We ran r2SCAN+rVV10 on monoclinic Co1 Ni1 Se4 in P2/m, #10 and found that its Ni 3d PDOS at EF (states/eV/Ni atom) is 0.18, its Co 3d PDOS at EF (states/eV/Co atom) is 0.37 and its Se 4p PDOS at EF (states/eV/Se atom) is 0.33.
We ran r2SCAN meta-GGA on monoclinic Ga9 Ir2 in Pc, #7 and found that its Ir 5d PDOS at EF (states/eV/Ir atom) is 0.19, its Ga 4s PDOS at EF (states/eV/Ga atom) is 0.044 and its Ga 4p PDOS at EF (states/eV/Ga atom) is 0.17.
When orthorhombic Ca2 Pd9 Sn3 in Cmcm, #63 is calculated with r2SCAN meta-GGA, the Ca 3d PDOS at EF (states/eV/Ca atom) is 0.21, the Pd 4d PDOS at EF (states/eV/Pd atom) is 0.28, the Sn 5s PDOS at EF (states/eV/Sn atom) is 0.069 and the Sn 5p PDOS at EF (states/eV/Sn atom) is 0.57.
When Zr4Co2In3Sn2 in P2/m is calculated with r2SCAN meta-GGA, the Zr 4d PDOS at EF (states/eV/Zr atom) is 0.62, the Co 3d PDOS at EF (states/eV/Co atom) is 0.41, the In 5s PDOS at EF (states/eV/In atom) is 0.056, the In 5p PDOS at EF (states/eV/In atom) is 0.22, the Sn 5s PDOS at EF (states/eV/Sn atom) is 0.060 and the Sn 5p PDOS at EF (states/eV/Sn atom) is 0.22.
When cubic Co6 La12 Mg1 in Im3̄, #204 is calculated with r2SCAN meta-GGA, the La 5d PDOS at EF (states/eV/La atom) is 0.74, the La 4f PDOS at EF (states/eV/La atom) is 0.076 and the Co 3d PDOS at EF (states/eV/Co atom) is 0.65.
When monoclinic Ir1 Rh1 Sr6 in C2/m, #12 is calculated with r2SCAN+rVV10, the Sr 4d PDOS at EF (states/eV/Sr atom) is 0.53, the Rh 4d PDOS at EF (states/eV/Rh atom) is 0.22 and the Ir 5d PDOS at EF (states/eV/Ir atom) is 0.20.
When cubic In1 La1 Y1 Zn1 in F4̄3m, #216 is calculated with r2SCAN meta-GGA, the La 5d PDOS at EF (states/eV/La atom) is 1.22, the La 4f PDOS at EF (states/eV/La atom) is 0.10, the Y 4d PDOS at EF (states/eV/Y atom) is 1.31, the Zn 3d PDOS at EF (states/eV/Zn atom) is 0.012, the In 5s PDOS at EF (states/eV/In atom) is 0.030 and the In 5p PDOS at EF (states/eV/In atom) is 0.15.
When tetragonal Fe3 Mn2 Zn1 in P4/mmm, #123 is calculated with r2SCAN meta-GGA, the Mn 3d PDOS at EF (states/eV/Mn atom) is 0.31, the Fe 3d PDOS at EF (states/eV/Fe atom) is 0.50 and the Zn 3d PDOS at EF (states/eV/Zn atom) is 0.008.
When HfTi6Mn2 in C2/m is calculated with r2SCAN meta-GGA, the Hf 5d PDOS at EF (states/eV/Hf atom) is 0.52, the Ti 3d PDOS at EF (states/eV/Ti atom) is 0.91 and the Mn 3d PDOS at EF (states/eV/Mn atom) is 0.33.
When orthorhombic La2 Ni1 Sn3 in Pmm2, #25 is calculated with r2SCAN meta-GGA, the La 5d PDOS at EF (states/eV/La atom) is 0.75, the La 4f PDOS at EF (states/eV/La atom) is 0.054, the Ni 3d PDOS at EF (states/eV/Ni atom) is 0.33, the Sn 5s PDOS at EF (states/eV/Sn atom) is 0.014 and the Sn 5p PDOS at EF (states/eV/Sn atom) is 0.14.
We ran r2SCAN+rVV10 on orthorhombic Co1 Nb1 Te2 in Cmce, #64 and found that its Co 3d PDOS at EF (states/eV/Co atom) is 0.83, its Nb 4d PDOS at EF (states/eV/Nb atom) is 0.83, its Te 5s PDOS at EF (states/eV/Te atom) is 0.008 and its Te 5p PDOS at EF (states/eV/Te atom) is 0.20.
When orthorhombic Ge4 Sc1 Zr1 in Amm2, #38 is calculated with r2SCAN meta-GGA, the Sc 3d PDOS at EF (states/eV/Sc atom) is 0.44, the Zr 4d PDOS at EF (states/eV/Zr atom) is 0.42, the Ge 4s PDOS at EF (states/eV/Ge atom) is 0.019 and the Ge 4p PDOS at EF (states/eV/Ge atom) is 0.16.
When monoclinic Ag7 S1 Se3 in Cm, #8 is calculated with r2SCAN meta-GGA, the Ag 4d PDOS at EF (states/eV/Ag atom) is 0.16, the Se 4p PDOS at EF (states/eV/Se atom) is 0.76 and the S 3p PDOS at EF (states/eV/S atom) is 0.41.
When tetragonal Au5 Mn1 Zn4 in P4/mmm, #123 is calculated with r2SCAN meta-GGA, the Mn 3d PDOS at EF (states/eV/Mn atom) is 0.39, the Au 5d PDOS at EF (states/eV/Au atom) is 0.059 and the Zn 3d PDOS at EF (states/eV/Zn atom) is 0.005.
We ran r2SCAN meta-GGA on orthorhombic Ag2 Sr1 Zn1 in Cmcm, #63 and found that its Sr 4d PDOS at EF (states/eV/Sr atom) is 0.49, its Ag 4d PDOS at EF (states/eV/Ag atom) is 0.028 and its Zn 3d PDOS at EF (states/eV/Zn atom) is 0.004.
When monoclinic In1 Ni2 Si4 Y4 in C2/m, #12 is calculated with r2SCAN meta-GGA, the Y 4d PDOS at EF (states/eV/Y atom) is 0.38, the Ni 3d PDOS at EF (states/eV/Ni atom) is 0.36, the In 5s PDOS at EF (states/eV/In atom) is 0.013, the In 5p PDOS at EF (states/eV/In atom) is 0.17 and the Si 3p PDOS at EF (states/eV/Si atom) is 0.16.
When orthorhombic Cs1 Sb2 Tl4 in Cmmm, #65 is calculated with r2SCAN+rVV10, the Tl 6s PDOS at EF (states/eV/Tl atom) is 0.071, the Tl 6p PDOS at EF (states/eV/Tl atom) is 0.29, the Sb 5s PDOS at EF (states/eV/Sb atom) is 0.035 and the Sb 5p PDOS at EF (states/eV/Sb atom) is 0.29.
When tetragonal Au3 Ca2 Pt1 Sn4 in P4̄m2, #115 is calculated with r2SCAN meta-GGA, the Ca 3d PDOS at EF (states/eV/Ca atom) is 0.35, the Pt 5d PDOS at EF (states/eV/Pt atom) is 0.40, the Au 5d PDOS at EF (states/eV/Au atom) is 0.10, the Sn 5s PDOS at EF (states/eV/Sn atom) is 0.082 and the Sn 5p PDOS at EF (states/eV/Sn atom) is 0.49.
We ran r2SCAN meta-GGA on orthorhombic Ca1 P4 U3 in Cmmm, #65 and found that its Ca 3d PDOS at EF (states/eV/Ca atom) is 0.23, its U 6d PDOS at EF (states/eV/U atom) is 0.31, its U 5f PDOS at EF (states/eV/U atom) is 1.43 and its P 3p PDOS at EF (states/eV/P atom) is 0.089.
When cubic Na1 O4 Pt3 in Pm3̄n, #223 is calculated with r2SCAN meta-GGA, the Pt 5d PDOS at EF (states/eV/Pt atom) is 0.27 and the O 2p PDOS at EF (states/eV/O atom) is 0.030.
When orthorhombic Fe5 Mn3 in Pmm2, #25 is calculated with r2SCAN meta-GGA, the Mn 3d PDOS at EF (states/eV/Mn atom) is 0.50 and the Fe 3d PDOS at EF (states/eV/Fe atom) is 0.71.
We ran r2SCAN+rVV10 on tetragonal Cu6 Nb1 Te8 W1 in P4̄m2, #115 and found that its Cu 3d PDOS at EF (states/eV/Cu atom) is 0.083, its Nb 4d PDOS at EF (states/eV/Nb atom) is 0.69, its W 5d PDOS at EF (states/eV/W atom) is 1.76, its Te 5s PDOS at EF (states/eV/Te atom) is 0.009 and its Te 5p PDOS at EF (states/eV/Te atom) is 0.21.
We ran r2SCAN meta-GGA on monoclinic Al4 Cu1 Ga1 in C2/m, #12 and found that its Cu 3d PDOS at EF (states/eV/Cu atom) is 0.10, its Ga 4s PDOS at EF (states/eV/Ga atom) is 0.13, its Ga 4p PDOS at EF (states/eV/Ga atom) is 0.24 and its Al 3p PDOS at EF (states/eV/Al atom) is 0.23.
When trigonal As4 Ca3 Ni2 Zn2 in P3̄m1, #164 is calculated with r2SCAN meta-GGA, the Ca 3d PDOS at EF (states/eV/Ca atom) is 0.15, the Ni 3d PDOS at EF (states/eV/Ni atom) is 1.11, the Zn 3d PDOS at EF (states/eV/Zn atom) is 0.004, the As 4s PDOS at EF (states/eV/As atom) is 0.008 and the As 4p PDOS at EF (states/eV/As atom) is 0.29.
We ran r2SCAN meta-GGA on costibite CoSbS in Pmn2₁, #31 and found that its Co 3d PDOS at EF (states/eV/Co atom) is 0.083, its Sb 5s PDOS at EF (states/eV/Sb atom) is 0.008, its Sb 5p PDOS at EF (states/eV/Sb atom) is 0.012 and its S 3p PDOS at EF (states/eV/S atom) is 0.022.
When orthorhombic In1 Mg2 Rh3 in Cmmm, #65 is calculated with r2SCAN meta-GGA, the Rh 4d PDOS at EF (states/eV/Rh atom) is 0.51, the In 5s PDOS at EF (states/eV/In atom) is 0.030 and the In 5p PDOS at EF (states/eV/In atom) is 0.26.
We ran r2SCAN meta-GGA on Y4MgS5 in I4/m and found that its Y 4d PDOS at EF (states/eV/Y atom) is 0.67 and its S 3p PDOS at EF (states/eV/S atom) is 0.058.
We ran r2SCAN meta-GGA on tetragonal Mo4 Ti5 Zn1 in P4/mmm, #123 and found that its Ti 3d PDOS at EF (states/eV/Ti atom) is 1.24, its Mo 4d PDOS at EF (states/eV/Mo atom) is 1.28 and its Zn 3d PDOS at EF (states/eV/Zn atom) is 0.026.
We ran r2SCAN meta-GGA on tetragonal Cu1 Pd1 Si2 Sr1 in I4̄m2, #119 and found that its Sr 4d PDOS at EF (states/eV/Sr atom) is 0.43, its Pd 4d PDOS at EF (states/eV/Pd atom) is 0.31, its Cu 3d PDOS at EF (states/eV/Cu atom) is 0.15 and its Si 3p PDOS at EF (states/eV/Si atom) is 0.46.
We ran r2SCAN meta-GGA on orthorhombic Bi1 C1 Sc3 in Cmcm, #63 and found that its Sc 3d PDOS at EF (states/eV/Sc atom) is 0.86, its C 2p PDOS at EF (states/eV/C atom) is 0.058, its Bi 6s PDOS at EF (states/eV/Bi atom) is 0.009 and its Bi 6p PDOS at EF (states/eV/Bi atom) is 0.17.
When orthorhombic Ir2 Pd1 V1 in Amm2, #38 is calculated with r2SCAN meta-GGA, the V 3d PDOS at EF (states/eV/V atom) is 0.86, the Ir 5d PDOS at EF (states/eV/Ir atom) is 0.57 and the Pd 4d PDOS at EF (states/eV/Pd atom) is 0.46.
We ran r2SCAN meta-GGA on Zr2PtAl3 in R-3m and found that its Zr 4d PDOS at EF (states/eV/Zr atom) is 0.57, its Pt 5d PDOS at EF (states/eV/Pt atom) is 0.14 and its Al 3p PDOS at EF (states/eV/Al atom) is 0.10.